DFT results

Task: estimate the r2SCAN result for VCu3 (Pm-3m).
Answer: unit cell volume 50.38 Å³, number of atoms in the cell 4 and volume per atom 12.59 Å³

Q: What does rev-vdW-DF2 give for CoTeCl (C2/m)?
A: The unit cell volume (12 atoms) is 252.7 Å³ and the volume per atom is 21.06 Å³.

Task: estimate the r2SCAN result for Zn2InAsN4 (I-4).
Answer: unit cell volume (Z = 2) 198.1 Å³

Q: What does r2SCAN give for Mg2 Y3 Zn1 (P-3m1, no. 164)?
A: The unit cell volume (6 atoms) is 155.3 Å³ and the volume per atom is 25.88 Å³.

Q: What does r²SCAN+D4 give for layered hexagonal AlN?
A: The unit cell volume (4 atoms) is 38.51 Å³.

Task: estimate the r2SCAN result for Fe3Ir4 (I4/mmm).
Answer: unit cell volume (14 atoms) 187.3 Å³ and volume per atom 13.38 Å³

Q: What does MACE-MPA-0 (machine-learned potential) give for C1 Sc3 (R-3m, no. 166)?
A: The unit cell volume (hexagonal axes, Z = 3) is 238.2 Å³.

Task: estimate the PET-MAD-S 1.6 (machine-learned potential) result for In2Ga2As3F3 (R3).
Answer: unit cell volume (hexagonal axes) 666.3 Å³ and number of formula units Z 3